Simulation summary

- A15 Ti3Ir (Pm-3n): BEEF-vdW total magnetic moment per atom 0.00 μB per atom
- VTe4O12 (P1): DFT (r2SCAN) total magnetic moment per atom 0.00 μB per atom